Calculated properties

formula	space group	case	method	result
Sr2ZnGe2OS6	P-421m	-	r²SCAN shifted to the HSE06 gap	direct absorption edge (α = 1 μm⁻¹) 3.73 eV; calculated absorption edge offset above E<sub>g</sub> 0.14 eV; direct absorption edge (α = 10 μm⁻¹) 4.49 eV; direct optical absorption coefficient α at λ = 589 nm 0.00 per μm; photovoltaic efficiency limit of a 0.5 μm film from direct optical transitions 0.5 %
selenium(IV) oxide	No. 19	calculated at 300 K	r²SCAN+rVV10	a-axis κ<sub>ph</sub> within one 100 nm crystallite 2.5 W m-1 K-1; lattice thermal conductivity along the b axis within a single 100 nm grain 1.1 W m-1 K-1; lattice contribution to the thermal conductivity along c within one grain of size 100 nm 1.6 W m-1 K-1
BiOI on BiTeCl	-	-	r²SCAN+rVV10	adhesion energy 9.80 meV Å⁻²; vertical distance between the layers 3.48 Å
C2S	No. 15	-	r²SCAN	hole mass parallel to the c-axis 2.1 m0; m*<sub>h</sub>,b 15 m0; hole effective mass perpendicular to the bc plane 20 m0
I<sub>6</sub>RbTlV	No. 149	-	r²SCAN+U+rVV10	VBM-referenced center of mass of the occupied V 3d partial DOS -0.82 eV; electron occupation of the 5p subshell per iodine atom 5.3; VBM-referenced center of mass of the occupied I 5p partial DOS -1.79 eV
NiO<sub>6</sub>RhSr<sub>2</sub>	No. 87	-	r²SCAN+U	electric field gradient V<sub>zz</sub> at Sr -4.34 ×10²¹ V/m²; Sr-site field-gradient asymmetry parameter 0.01; magnitude of the Sr quadrupole coupling constant 32.0 MHz; highest Sr NQR frequency 5.33 MHz; electric field gradient V<sub>zz</sub> at Ni 1.56 ×10²¹ V/m²; Ni-site field-gradient asymmetry parameter 0.09
Pd<sub>2</sub>Pt<sub>4</sub>V	No. 12	-	r²SCAN	magnetic moment on the vanadium atom 1.37 Bohr magnetons; magnetic moment on the palladium atom -0.06 Bohr magnetons
Sc4As3	I-43d	-	r²SCAN	Fermi-level density of states 0.64 per eV per atom
C<sub>2</sub>Hf<sub>3</sub>N<sub>3</sub>Zr<sub>2</sub>	No. 107	-	r²SCAN+SOC	N(E) within ~0.2 eV of E<sub>F</sub> 0.239 states/eV per atom
BiCa<sub>2</sub>O<sub>6</sub>Ta	No. 148	-	r²SCAN	in-plane (ab) hole effective mass 0.49 m0; hole mass parallel to the c-axis 3.1 m0
mercuric molybdate	No. 15	-	r²SCAN	vibrational Helmholtz energy A<sub>vib</sub> at 50 K 65 meV per atom; vibrational Helmholtz energy A<sub>vib</sub> at 100 K 62 meV per atom; vibrational Helmholtz energy A<sub>vib</sub> at 200 K 49 meV per atom; vibrational Helmholtz energy A<sub>vib</sub> at 298 K 27 meV per atom; vibrational Helmholtz energy A<sub>vib</sub> at 600 K -73 meV per atom; vibrational Helmholtz energy A<sub>vib</sub> at 1000 K -262 meV per atom
SnGeSe2	P21/c	-	HISS	calculated E<sub>g</sub> 1.5 eV